Computed values

We ran r2SCAN with HSE06 band edges on a Ti vacancy (VTi) in half-Heusler TiCoSb (F$\bar{4}$3m, no. 216) and found that its emission width at 300 K (hole capture at charge -3) is 0.23 eV.
When an O self-interstitial (O$_{i}$) in BaTi$_{2}$O$_{5}$ (Pnma, no. 62) is calculated with r2SCAN with HSE06 band edges, the emission width at 300 K (hole capture at charge -2) is 0.70 eV.
When Ta on Zr's site in SrZrF6 (Cmme) is calculated with r2SCAN with HSE06 band edges, the emission width at 300 K (hole capture at charge 0) is 0.80 eV.
We ran r2SCAN with HSE06 band edges on an O vacancy (VO) in ordered Mg$_{0.25}$Cd$_{0.75}$O (P$\bar{4}$3m, no. 215) (remark: further charges may be stable) and found that its emission width at 300 K (hole capture at charge 0) is 0.36 eV.
When a Zn antisite on the Ba site (ZnBa) in BaZn$_{2}$(AsO$_{4}$)$_{2}$ (P2$_{1}$/c, no. 14) is calculated with r2SCAN with HSE06 band edges, the emission width at 300 K (electron capture at charge +1) is 0.70 eV.
When Sr-site Eu (EuSr) in Sr$_{2}$Sc$_{2}$(B$_{2}$O$_{5}$)(BO$_{3}$)$_{2}$ (P$\bar{1}$, no. 2) is calculated with r2SCAN with HSE06 band edges, the emission width at 300 K (electron capture at charge +1) is 0.61 eV.
We ran r2SCAN with HSE06 band edges on an Au vacancy (VAu) in KAuS$_{5}$ (Ibam, no. 72) (remark: From another starting structure this defect rearranged the whole cell, so a lower form exists, its energies are upper limits, and its levels may be wrong) and found that its emission width at 300 K (electron capture at charge 0) is 0.46 eV.
When a Mg self-interstitial (Mg$_{i}$) in calcite-type MgCO$_{3}$ is calculated with r2SCAN with HSE06 band edges (remark: further charges may be stable), the emission width at 300 K (electron capture at charge +2) is 1.02 eV.
When I-site Te (TeI) in RbI$_{3}$ (Pnma, no. 62) (site 4c at 0.13 0.25 0.54) is calculated with r2SCAN+rVV10 with HSE06 band edges (remark: further charges may be stable), the emission width at 300 K (electron capture at charge 0) is 0.41 eV.
When Mg-site Li (LiMg) in MgCrO$_{4}$ (Cmcm, no. 63) is calculated with r2SCAN with HSE06 band edges (remark: further charges may be stable), the emission width at 300 K (electron capture at charge 0) is 0.51 eV.
When In-site Ni (NiIn) in Ag$_{2}$InAlTe$_{4}$ (I$\bar{4}$, no. 82) is calculated with r2SCAN+rVV10 with HSE06 band edges, the emission width at 300 K (electron capture at charge 0) is 0.21 eV.
We ran r2SCAN with HSE06 band edges on S-site F (FS) in CdGaPS (R3m, no. 160) (remark: further charges may be stable) and found that its emission width at 300 K (hole capture at charge -1) is 0.36 eV.